Simulation summary

formula	space group	theory	volume of the unit cell [Å³]	number of formula units Z	volume per atom [Å³]
HfRuAl2	I-4m2	PBEsol	123.7	2	15.47